Simulation summary

r2SCAN with HSE06 band edges predicts that Cr on Ga's site in GaAl4P5 (Imm2) has an E_ZPL (electron capture, initial charge +1) of 1.42 eV, a relaxation energy for electron capture in charge state +1 of 0.26 eV, an avg. phonon energy (e⁻ capture at q = +1) of 38 meV, a S (Huang–Rhys, lower bound) for e⁻ capture at q = +1 of 6.9, a classical electron capture barrier for charge state +1 of 1.27 eV and a vertical emission energy for radiative electron capture by the +1 state of 1.16 eV.